Calculations on Nb4TiSr3O15 (Pc) with r2SCAN shifted to the HSE06 gap yield a refractive index (589 nm, 6° from c) of 2.17, a refractive index at 589 nm for light polarized along b of 2.21 and a RI at 589 nm (almost normal to the bc plane) of 2.25.
Calculations on Mn3K4F12 (I41/amd) with r2SCAN+U shifted to the HSE06 gap yield a RI at 589 nm (polarization ⊥ c) of 1.49 and a real part of the refractive index for E ∥ c at 589 nm of 1.68.
With r2SCAN+rVV10 shifted to the HSE06 gap, we obtain for GdSeBr (Pmmn) an index of refraction for a-polarized light (589 nm) of 2.36, a refractive index at 589 nm for light polarized along b of 2.50 and a real part of the refractive index for E ∥ c at 589 nm of 2.24.
With r2SCAN shifted to the HSE06 gap, we obtain for Na3PaF7 (Cm) a refractive index at 589 nm for light polarized at 15° to a of 1.43, a refractive index (589 nm, 20° from c) of 1.44 and a refractive index at 589 nm for light polarized along b of 1.44.
With r2SCAN+U shifted to the HSE06 gap, we obtain for FeH2P3O10 (P21/c) a refractive index (589 nm, 25° from c) of 1.62, a refractive index at 589 nm for light polarized along b of 1.65 and a refractive index at 589 nm for light polarized at 48° to a of 1.66.
With r2SCAN+U shifted to the HSE06 gap, we obtain for Ge2V2O7 (C2/c) a refractive index (589 nm, 17° from c) of 1.84, a refractive index at 589 nm for light polarized at 37° to a of 1.89 and a refractive index at 589 nm for light polarized along b of 1.92.
With r2SCAN+rVV10 shifted to the HSE06 gap, we obtain for UBaRb2Se4 (P2/m) a refractive index (589 nm, 32° from c) of 2.08, a refractive index at 589 nm for light polarized at 14° to a of 2.26 and a refractive index at 589 nm for light polarized along b of 2.26.
Calculations on Ag2PbHgCl6 (R3) with r2SCAN+rVV10 shifted to the HSE06 gap yield a RI at 589 nm (polarization ⊥ c) of 2.14 and a real part of the refractive index for E ∥ c at 589 nm of 2.10.